| formula | symmetry | method | ω_p [eV] | root-mean-square Fermi velocity [×10⁵ m/s] | resistivity–mean free path product (ρλ) [×10⁻¹⁶ Ω m²] | minimum plasma energy ħω_p [eV] | maximum plasma energy ħω_p [eV] | best-axis ρλ [×10⁻¹⁶ Ω m²] |
|---|---|---|---|---|---|---|---|---|
| tetragonal Ta4CoAs | P4/mcc | DFT-r2SCAN | 2.02 | 2.63 | 34.4 | 1.85 | 2.31 | 28.8 |
| monoclinic In3Sn2Bi | P21/m | DFT-r2SCAN | 6.19 | 9.55 | 13.1 | 5.51 | 6.98 | 11.1 |
| LaCu2AlGe | P4/nmm | DFT-r2SCAN | 4.74 | 6.21 | 14.9 | 4.22 | 4.98 | 13.3 |
| rhombohedral V7Fe6 | R-3m | DFT-r2SCAN | 2.79 | 2.04 | 14.5 | 2.62 | 3.10 | 12.3 |